PBEsol predicts that rhombohedral copper scandium aluminum oxide (CuScAl4O8) (R3m) has a min. optical phonon freq. at Γ (imag. as negative) of 82.50 cm⁻¹.

r2SCAN with HSE06 band edges gives Bi vacancy in monoclinic BaBiO3 (C2/m) (site 2a at 0 0 0, in the growth that favours it most) (remark: further charges may be stable) a charge-state -1 formation energy (EF at the VB maximum) of 2.01 eV.